We ran DFT-PBEsol on monoclinic lanthanum tantalate (space group No. 14) (temperature: 600) and found that its phonon thermal conductivity κph in the best heat-conducting direction at 600 K (Boltzmann transport, PBEsol functional) is 2.48 W m-1 K-1, its average κL at 600 K without isotope scattering (PBEsol, phonon BTE) is 1.85 W m-1 K-1, its PBEsol-BTE ratio of four-phonon to total scattering for heat-transporting modes at T = 600 K is 16.0 %, its phonon mean free path at 50% cumulative lattice thermal conductivity at 600 K (BTE, PBEsol) is 4.3 nm, its lattice thermal conductivity along the a axis at 600 K from the Boltzmann transport equation with the PBEsol functional is 1.39 W m-1 K-1 and its b-axis lattice thermal conductivity κ_lat at 600 K (PBEsol, phonon BTE) is 1.68 W m-1 K-1.